{"compound": "BaGaSn4", "space_group": "P3m1", "method": "WC", "remark": "doubtful: it includes the strain energy of another functional's geometry", "formation energy referenced to the P6/mmm phases of BaSn5 and BaGa5 [meV per atom]": 24.71}